Simulation summary

| Formula | Space group | System | Theory | Result |
|---|---|---|---|---|
| MoReS3Se | P2/m | sheet, 2 layers | PBEsol+DMFT | electronic heat capacity coefficient γ 7.698 mJ/(mol K²) |
| RuAg | Pmma, No. 51 | - | PBEsol+DMFT | electronic heat capacity coefficient γ 6.156 mJ/(mol K²) |
| Y4TiSi2O9F6 | Cmcm, No. 63 | - | r2SCAN | vibrational entropy (50 K) 20 J/(mol K); vibrational entropy (100 K) 90 J/(mol K); vibrational entropy (200 K) 260 J/(mol K); vibrational entropy (298 K) 409 J/(mol K); vibrational entropy (600 K) 733 J/(mol K); vibrational entropy (1000 K) 997 J/(mol K) |
| Ti4TaN4 | I4/m, No. 87 | - | r2SCAN | isochoric heat capacity (50 K) 15.3 J/(mol K); isochoric heat capacity (100 K) 58.5 J/(mol K); isochoric heat capacity (200 K) 128.7 J/(mol K); isochoric heat capacity (298 K) 167.4 J/(mol K); isochoric heat capacity (600 K) 207.0 J/(mol K); isochoric heat capacity (1000 K) 217.8 J/(mol K) |